First-principles data

cubic CoCu3 (space group No. 221) was studied in MEAM (force field), where its cell volume V equals 47.18 Å³ and its number of atoms in the cell equals 4. Within r2SCAN, tetragonal Ti4VCo5 (space group No. 123) is found to have a cell volume V (10 atoms) of 130.8 Å³ and a volume per atom of 13.08 Å³. rhombohedral CuMn3Cr8Se16 (space group No. 160) was studied in r2SCAN, where its cell volume (hexagonal axes, Z = 3) equals 1779 Å³. Within PBEsol, monoclinic TiS2 (space group No. 12) is found to have a volume of the conventional unit cell (24 atoms) of 510.9 Å³. Within PBE+D3(BJ), monoclinic Mo2SSe3 (space group No. 10) is found to have a unit cell volume of 229.5 Å³ and a number of formula units Z of 2. orthorhombic ordered Mg0.6Hg0.4Se (space group No. 44) was studied in r2SCAN+rVV10, where its volume of the conventional unit cell equals 542.8 Å³ and its number of atoms in the cell equals 20. Within r2SCAN+SOC, tetragonal Zr5MoSi4 (space group No. 83) is found to have a volume of the unit cell (Z = 1) of 179.1 Å³. Within r2SCAN, tetragonal NaHg4F5 (space group No. 139) is found to have a unit cell volume of 338.8 Å³ and a number of atoms in the cell of 20. Within SevenNet-l3i5 (machine-learned potential), rhombohedral CaLaSe2 (space group No. 166) is found to have a volume of the conventional unit cell (hexagonal axes, Z = 3) of 329.1 Å³ and a volume per atom of 27.43 Å³. Within PBE, tetragonal WSe3 (space group No. 113) is found to have a cell volume V of 695.9 Å³, a number of atoms in the cell of 16 and a volume per atom of 43.49 Å³. Ti2PdAl3 (space group R-3m) was studied in MACE-MPA-0 (machine-learned potential), where its volume of the conventional unit cell (hexagonal axes, 18 atoms) equals 284.7 Å³. Within PET-MAD-S 1.6 (machine-learned potential), monoclinic ordered Mo1.5W0.5Sb3 (space group No. 8) is found to have a unit-cell volume of 427.4 Å³ and a number of atoms in the cell of 20. Within PBE, tetragonal PrFe4Sb2 (space group No. 136) is found to have a volume of the unit cell (14 atoms) of 254.2 Å³. β-In2Se3 was studied in r2SCAN+rVV10, where its cell volume (hexagonal axes, 15 atoms) equals 381.3 Å³ and its volume per atom equals 25.42 Å³. Within r2SCAN, ZrGa3SiTe (space group P4/nmm) is found to have a cell volume (12 atoms) of 246.0 Å³. alpha-Zn3P2 was studied in r2SCAN, where its cell volume equals 730.8 Å³ and its number of formula units Z equals 8. Within PET-OMat-S (machine-learned potential), tetragonal ZnCdO2 (space group No. 123) is found to have a conventional cell volume of 48.62 Å³ and a number of formula units Z of 1. Within PBEsol, cubic GaAs is found to have a conventional cell volume of 184.2 Å³ and a number of atoms in the cell of 8. orthorhombic CaF2 (space group No. 26) was studied in revPBE, where its cell volume V equals 90.27 Å³ and its number of atoms in the cell equals 6. Within r2SCAN, monoclinic Ca3UO6 (space group No. 14) is found to have a conventional cell volume (20 atoms) of 282.4 Å³. Within PET-OMat-S (machine-learned potential), tetragonal KMnP (space group No. 129) (remark: not the ground state) is found to have a volume of the unit cell (6 atoms) of 154.7 Å³. Within PBEsol, cubic LaAu4Zn (space group No. 216) is found to have a unit cell volume of 476.8 Å³ and a number of atoms in the cell of 24. Within WC, tetragonal ZrTiAg2In2 (space group No. 115) is found to have a unit cell volume of 128.7 Å³, a number of formula units Z of 1 and a volume per atom of 21.45 Å³. WC-type ZrS (space group No. 187) was studied in r2SCAN+rVV10, where its unit cell volume (2 atoms) equals 35.52 Å³ and its volume per atom equals 17.76 Å³.